Simulation summary

crystal; space group; theory; result
Li3VO4; I-43m; HSE06 hybrid DFT; "ρ_calc 3.379 g/cc; mean nearest-neighbor separation 1.876 angstrom; lattice parameter along the a axis 8.112 angstrom; average distance from the V site to its 3 nearest neighbors 1.727 angstrom"
MoIBr3; C2/m; r²SCAN+U+rVV10; "Mo–Br nearest-neighbor distance 2.52 angstrom; Mo–I nearest-neighbor distance 2.82 angstrom"